Simulation summary

compound  symmetry  theory  enthalpy of formation [eV per atom]  lab value
CdSnSTe  P2_1/m  WC  -0.43  -
In2S3  Cm  r²SCAN+rVV10  -0.74  In2S3 (I41/amd): formation enthalpy = -355.8 kJ/mol (298 K)
CuInSiSe4  I-4  r²SCAN+rVV10  -0.53  -
palladium monogermanide (PdGe)  Cmcm  DFT-r2SCAN  -0.23  -